Calculated properties

crystal, space group, method, result
Ba3Pt2Ga9, Immm, r2SCAN meta-GGA, plasma frequency 3.33 eV; rms Fermi velocity 5.08 ×10⁵ m/s; resistivity times mean free path 24.8 ×10⁻¹⁶ Ω m²; lowest plasma frequency 3.11 eV; highest plasma frequency 3.70 eV; resistivity times mean free path along best axis 20.8 ×10⁻¹⁶ Ω m²
tetragonal Y5PdTe4, "I4/m, No. 87", r2SCAN+rVV10, plasma frequency 1.88 eV; rms Fermi velocity 2.53 ×10⁵ m/s; resistivity times mean free path 38.8 ×10⁻¹⁶ Ω m²; lowest plasma frequency 1.59 eV; highest plasma frequency 2.01 eV; resistivity times mean free path along best axis 35.1 ×10⁻¹⁶ Ω m²
Ca2NiZn3Ga4, P-4m2, r2SCAN meta-GGA, plasma frequency 5.78 eV; rms Fermi velocity 7.45 ×10⁵ m/s; resistivity times mean free path 11.3 ×10⁻¹⁶ Ω m²; lowest plasma frequency 4.50 eV; highest plasma frequency 6.33 eV; resistivity times mean free path along best axis 9.38 ×10⁻¹⁶ Ω m²
tetragonal CrPdAl2, "P4/mmm, No. 123", r2SCAN meta-GGA, plasma frequency 4.26 eV; rms Fermi velocity 6.27 ×10⁵ m/s; resistivity times mean free path 17.6 ×10⁻¹⁶ Ω m²; lowest plasma frequency 2.73 eV; highest plasma frequency 4.85 eV; resistivity times mean free path along best axis 13.8 ×10⁻¹⁶ Ω m²
orthorhombic HfNb3, "Immm, No. 71", r2SCAN meta-GGA, plasma frequency 6.25 eV; rms Fermi velocity 4.45 ×10⁵ m/s; resistivity times mean free path 6.09 ×10⁻¹⁶ Ω m²; lowest plasma frequency 5.72 eV; highest plasma frequency 7.03 eV; resistivity times mean free path along best axis 4.62 ×10⁻¹⁶ Ω m²
orthorhombic MgPtSn2, "Cmcm, No. 63", r2SCAN meta-GGA, plasma frequency 4.59 eV; rms Fermi velocity 7.52 ×10⁵ m/s; resistivity times mean free path 19.0 ×10⁻¹⁶ Ω m²; lowest plasma frequency 4.34 eV; highest plasma frequency 5.04 eV; resistivity times mean free path along best axis 16.3 ×10⁻¹⁶ Ω m²
orthorhombic CaGa2Al4, "Cmmm, No. 65", r2SCAN meta-GGA, plasma frequency 6.24 eV; rms Fermi velocity 8.23 ×10⁵ m/s; resistivity times mean free path 11.6 ×10⁻¹⁶ Ω m²; lowest plasma frequency 4.76 eV; highest plasma frequency 7.26 eV; resistivity times mean free path along best axis 9.42 ×10⁻¹⁶ Ω m²
Sr2CuSn6, Amm2, r2SCAN meta-GGA, plasma frequency 4.53 eV; rms Fermi velocity 7.95 ×10⁵ m/s; resistivity times mean free path 20.8 ×10⁻¹⁶ Ω m²; lowest plasma frequency 1.51 eV; highest plasma frequency 5.65 eV; resistivity times mean free path along best axis 13.4 ×10⁻¹⁶ Ω m²
tetragonal MgFeRh, "P4/nmm, No. 129", r2SCAN meta-GGA, plasma frequency 4.85 eV; rms Fermi velocity 6.54 ×10⁵ m/s; resistivity times mean free path 15.3 ×10⁻¹⁶ Ω m²; lowest plasma frequency 4.79 eV; highest plasma frequency 4.88 eV; resistivity times mean free path along best axis 13.7 ×10⁻¹⁶ Ω m²
Zr2S3, C2/m, r2SCAN meta-GGA, plasma frequency 3.86 eV; rms Fermi velocity 4.99 ×10⁵ m/s; resistivity times mean free path 17.7 ×10⁻¹⁶ Ω m²; lowest plasma frequency 3.02 eV; highest plasma frequency 4.34 eV; resistivity times mean free path along best axis 14.5 ×10⁻¹⁶ Ω m²
VMoRuPt, Pmmm, r2SCAN meta-GGA, plasma frequency 6.80 eV; rms Fermi velocity 5.90 ×10⁵ m/s; resistivity times mean free path 6.61 ×10⁻¹⁶ Ω m²; lowest plasma frequency 6.57 eV; highest plasma frequency 7.00 eV; resistivity times mean free path along best axis 5.78 ×10⁻¹⁶ Ω m²
Ti3MoC4, R-3m, r2SCAN meta-GGA, plasma frequency 4.00 eV; rms Fermi velocity 5.12 ×10⁵ m/s; resistivity times mean free path 16.6 ×10⁻¹⁶ Ω m²; lowest plasma frequency 3.89 eV; highest plasma frequency 4.06 eV; resistivity times mean free path along best axis 15.7 ×10⁻¹⁶ Ω m²
hexagonal Sc6AlSn2, "P-62m, No. 189", r2SCAN meta-GGA, plasma frequency 1.82 eV; rms Fermi velocity 2.44 ×10⁵ m/s; resistivity times mean free path 37.6 ×10⁻¹⁶ Ω m²; lowest plasma frequency 1.36 eV; highest plasma frequency 2.51 eV; resistivity times mean free path along best axis 19.4 ×10⁻¹⁶ Ω m²
rhombohedral Mg2IrZn3, "R-3m, No. 166", r2SCAN meta-GGA, plasma frequency 4.48 eV; rms Fermi velocity 5.86 ×10⁵ m/s; resistivity times mean free path 15.4 ×10⁻¹⁶ Ω m²; lowest plasma frequency 4.36 eV; highest plasma frequency 4.70 eV; resistivity times mean free path along best axis 13.6 ×10⁻¹⁶ Ω m²
tetragonal Pd5Pt2Cu, "I4/mmm, No. 139", r2SCAN meta-GGA, plasma frequency 5.68 eV; rms Fermi velocity 3.51 ×10⁵ m/s; resistivity times mean free path 6.94 ×10⁻¹⁶ Ω m²; lowest plasma frequency 4.94 eV; highest plasma frequency 6.01 eV; resistivity times mean free path along best axis 6.03 ×10⁻¹⁶ Ω m²
monoclinic Ti20Si12C, "P2/m, No. 10", r2SCAN meta-GGA, plasma frequency 2.17 eV; rms Fermi velocity 2.25 ×10⁵ m/s; resistivity times mean free path 24.8 ×10⁻¹⁶ Ω m²; lowest plasma frequency 1.66 eV; highest plasma frequency 2.88 eV; resistivity times mean free path along best axis 15.8 ×10⁻¹⁶ Ω m²
monoclinic Sc4SiSe3, "P2/c, No. 13", r2SCAN meta-GGA, plasma frequency 3.48 eV; rms Fermi velocity 4.81 ×10⁵ m/s; resistivity times mean free path 20.7 ×10⁻¹⁶ Ω m²; lowest plasma frequency 3.13 eV; highest plasma frequency 3.91 eV; resistivity times mean free path along best axis 16.9 ×10⁻¹⁶ Ω m²
hexagonal YSc6Hf2, "P-6m2, No. 187", r2SCAN meta-GGA, plasma frequency 2.34 eV; rms Fermi velocity 2.74 ×10⁵ m/s; resistivity times mean free path 25.8 ×10⁻¹⁶ Ω m²; lowest plasma frequency 0.48 eV; highest plasma frequency 2.84 eV; resistivity times mean free path along best axis 17.5 ×10⁻¹⁶ Ω m²
MoP, I41md, r2SCAN meta-GGA, plasma frequency 4.59 eV; rms Fermi velocity 4.35 ×10⁵ m/s; resistivity times mean free path 11.1 ×10⁻¹⁶ Ω m²; lowest plasma frequency 4.44 eV; highest plasma frequency 4.86 eV; resistivity times mean free path along best axis 9.45 ×10⁻¹⁶ Ω m²
rhombohedral Sr3PdPt6B2, "R-3m, No. 166", r2SCAN meta-GGA, plasma frequency 2.90 eV; rms Fermi velocity 5.56 ×10⁵ m/s; resistivity times mean free path 34.0 ×10⁻¹⁶ Ω m²; lowest plasma frequency 2.42 eV; highest plasma frequency 3.66 eV; resistivity times mean free path along best axis 22.9 ×10⁻¹⁶ Ω m²
cubic Nb6AuIn, "Pm-3, No. 200", r2SCAN meta-GGA, plasma frequency 3.53 eV; rms Fermi velocity 2.44 ×10⁵ m/s; resistivity times mean free path 10.8 ×10⁻¹⁶ Ω m²
CaLa2Cu2, P4/mbm, r2SCAN meta-GGA, plasma frequency 2.94 eV; rms Fermi velocity 3.02 ×10⁵ m/s; resistivity times mean free path 18.5 ×10⁻¹⁶ Ω m²; lowest plasma frequency 2.82 eV; highest plasma frequency 3.16 eV; resistivity times mean free path along best axis 15.5 ×10⁻¹⁶ Ω m²
chromium germanium carbide MAX phase, -, r2SCAN meta-GGA, plasma frequency 3.44 eV; rms Fermi velocity 2.74 ×10⁵ m/s; resistivity times mean free path 13.4 ×10⁻¹⁶ Ω m²; lowest plasma frequency 3.06 eV; highest plasma frequency 3.61 eV; resistivity times mean free path along best axis 11.3 ×10⁻¹⁶ Ω m²
Sc2Zr4Ga3C3, C2/c, r2SCAN meta-GGA, plasma frequency 2.74 eV; rms Fermi velocity 3.90 ×10⁵ m/s; resistivity times mean free path 26.0 ×10⁻¹⁶ Ω m²; lowest plasma frequency 1.55 eV; highest plasma frequency 3.26 eV; resistivity times mean free path along best axis 18.7 ×10⁻¹⁶ Ω m²
orthorhombic Fe2Co, "Cmmm, No. 65", r2SCAN meta-GGA, plasma frequency 5.99 eV; rms Fermi velocity 6.21 ×10⁵ m/s; resistivity times mean free path 11.5 ×10⁻¹⁶ Ω m²; lowest plasma frequency 5.84 eV; highest plasma frequency 6.17 eV; resistivity times mean free path along best axis 11.3 ×10⁻¹⁶ Ω m²
orthorhombic Y5Pd2Ga4, "Pbam, No. 55", r2SCAN meta-GGA, plasma frequency 2.79 eV; rms Fermi velocity 3.40 ×10⁵ m/s; resistivity times mean free path 23.5 ×10⁻¹⁶ Ω m²; lowest plasma frequency 1.69 eV; highest plasma frequency 3.84 eV; resistivity times mean free path along best axis 14.2 ×10⁻¹⁶ Ω m²
Ti3PdC, I4/mcm, r2SCAN meta-GGA, plasma frequency 2.88 eV; rms Fermi velocity 3.39 ×10⁵ m/s; resistivity times mean free path 20.7 ×10⁻¹⁶ Ω m²; lowest plasma frequency 2.56 eV; highest plasma frequency 3.42 eV; resistivity times mean free path along best axis 16.1 ×10⁻¹⁶ Ω m²
rhombohedral SrCaMg2Ag4, "R-3m, No. 166", r2SCAN meta-GGA, plasma frequency 5.98 eV; rms Fermi velocity 8.41 ×10⁵ m/s; resistivity times mean free path 12.3 ×10⁻¹⁶ Ω m²; lowest plasma frequency 4.46 eV; highest plasma frequency 6.61 eV; resistivity times mean free path along best axis 10.2 ×10⁻¹⁶ Ω m²
trigonal BaMgZn2Si2, "P-3m1, No. 164", r2SCAN meta-GGA, plasma frequency 2.35 eV; rms Fermi velocity 5.18 ×10⁵ m/s; resistivity times mean free path 50.4 ×10⁻¹⁶ Ω m²; lowest plasma frequency 2.13 eV; highest plasma frequency 2.46 eV; resistivity times mean free path along best axis 45.2 ×10⁻¹⁶ Ω m²
monoclinic Sc2AgAl2, "C2/m, No. 12", r2SCAN meta-GGA, plasma frequency 2.81 eV; rms Fermi velocity 3.13 ×10⁵ m/s; resistivity times mean free path 21.2 ×10⁻¹⁶ Ω m²; lowest plasma frequency 2.47 eV; highest plasma frequency 3.27 eV; resistivity times mean free path along best axis 17.0 ×10⁻¹⁶ Ω m²
tetragonal FeNi5As, "P4/mmm, No. 123", r2SCAN meta-GGA, plasma frequency 2.27 eV; rms Fermi velocity 2.72 ×10⁵ m/s; resistivity times mean free path 29.5 ×10⁻¹⁶ Ω m²; lowest plasma frequency 2.21 eV; highest plasma frequency 2.37 eV; resistivity times mean free path along best axis 28.8 ×10⁻¹⁶ Ω m²
orthorhombic LiCuNpO4, "Imma, No. 74", r2SCAN+U, plasma frequency 0.20 eV; rms Fermi velocity 0.95 ×10⁵ m/s; lowest plasma frequency 0.16 eV; highest plasma frequency 0.26 eV; resistivity times mean free path along best axis 823 ×10⁻¹⁶ Ω m²; spin polarisation of current 98 %